Computed values

Q: What does r2SCAN+rVV10 give for ordered HgSe0.25S0.75 [Pmn21]?
A: The PDOS(E_F) of mercury 5d orbitals per eV per atom of Hg is 0.001, the PDOS(E_F) of selenium 4p orbitals per eV per atom of Se is 0.007 and the PDOS(E_F) of sulfur 3p orbitals per eV per atom of S is 0.006.

Q: What does HISS give for rock-salt InAs (ε_biax = -2% in the (001) plane)?
A: The lowest zone-centre optic mode frequency (negative when imaginary) is 59.90 cm^-1.

Task: estimate the r2SCAN result for Zr2BaF10 [C2/c].
Answer: first-neighbor distance r(Zr–F) 1.97 Å and first-neighbor distance r(Ba–F) 2.69 Å

Q: What does r2SCAN give for TaTi2B4 [Immm]?
A: The interband contribution to ε_2 at 0.5 eV is 26, the interband contribution to ε_2 at 0.75 eV is 29, the interband contribution to ε_2 at 1 eV is 29, the interband contribution to ε_2 at 1.25 eV is 28, the interband contribution to ε_2 at 1.5 eV is 26 and the interband contribution to ε_2 at 2 eV is 21.

Task: estimate the r2SCAN with hybrid band edges result for the a-Ti0.9Y0.1O1.95/4H-SiC interface (remark: a learned potential made the glass).
Answer: valence band offset (barrier for holes from 4H-SiC into Ti0.9Y0.1O1.95) 1.986 eV

Q: What does r2SCAN+rVV10 give for C9H5ClFNO2S [P21/c]?
A: The number of 2p electrons per fluorine atom in filled states is 5.3 and the occupied F 2p band center relative to the valence band maximum is -5.88 eV.

Task: estimate the HSE06 result for CoAgP [F-43m].
Answer: lowest zone-centre optic mode frequency (negative when imaginary) 138.0 cm^-1

Task: estimate the r2SCAN result for Ir3Nb [P63/mmc].
Answer: reflectance at 450 nm 59 %, reflectance at 550 nm 57 %, reflectance at 633 nm 56 % and reflectance at 650 nm 56 %

Q: What does HSE06 with spin–orbit coupling give for conduction electrons in WO3 [P212121]?
A: The Seebeck coefficient at 900 K and a carrier concentration of 1e+18 cm⁻³ is -694 uV/K, the Seebeck coefficient at 900 K and a carrier concentration of 1e+19 cm⁻³ is -496 uV/K, the Seebeck coefficient at 900 K and a carrier concentration of 1e+20 cm⁻³ is -300 uV/K and the Seebeck coefficient at 900 K and a carrier concentration of 1e+21 cm⁻³ is -125 uV/K.

Q: What does r2SCAN give for AuLa2Rb3S4 [P2/m]?
A: The average volume per atom is 33 Å3/atom.

Q: What does r2SCAN give for VZr2HfN2 [Amm2]?
A: The length of lattice vector a is 3.182 Å, the b is 7.719 Å, the unit-cell parameter c is 7.072 Å, the D_calc is 8.410 g/cm^3, the ⟨d_NN⟩ is 2.136 Å and the V–neighbour distance averaged over the 3 closest atoms is 2.035 Å.

Task: estimate the r2SCAN result for a carbon-for-oxygen substitution in a-Sn33.33O66.67 (site-averaged, E_F at VBM, referenced to graphite and molecular O2) (remark: the same calculation in HSE06 failed its lab check; a learned potential made the glass).
Answer: formation energy E^f[X^q] at q = +2 1.27 eV, formation energy E^f[X^q] at q = 0 5.05 eV and formation energy E^f[X^q] at q = -2 10.44 eV

Q: What does r2SCAN give for ordered In0.75Ga0.25P0.5Sb0.5 [Amm2]?
A: The Hill shear modulus is 29.23 GPa, the E_VRH is 74.67 GPa, the Poisson's ratio (Voigt–Reuss–Hill average) is 0.278, the empirically estimated Vickers hardness is 4.413 GPa, the aggregate compressional wave velocity V_P is 4.273 km s⁻¹ and the polycrystalline shear wave velocity is 2.372 km s⁻¹.

Task: estimate the r2SCAN with spin–orbit coupling result for holes in Li4RhH5 [I4/mmm] (remark: The undoped crystal's own electrons and holes change the coefficient by 10 μV/K or more up to 10²¹ per cm³ at 300 K, up to 10²¹ at 600 K and up to 10²¹ at 900 K, and the second set's often at heavier doping and lower temperature too. Those values, of which some even have their sign reversed, hang on the overlap, and on giving electrons and holes the same relaxation time. r2SCAN can close a real gap).
Answer: Seebeck coefficient at 900 K and a carrier concentration of 1e+18 cm⁻³ -2 uV/K, Seebeck coefficient at 900 K and a carrier concentration of 1e+19 cm⁻³ -2 uV/K, Seebeck coefficient at 900 K and a carrier concentration of 1e+20 cm⁻³ -2 uV/K and Seebeck coefficient at 900 K and a carrier concentration of 1e+21 cm⁻³ -3 uV/K

Task: estimate the r2SCAN result for Al4NP3 [Amm2] (external pressure of 4 GPa).
Answer: average volume per atom 17 Å3/atom

Q: What does r2SCAN give for K2SiN2(110) surface [Ibam]?
A: The E_surf is 0.3 J m-2.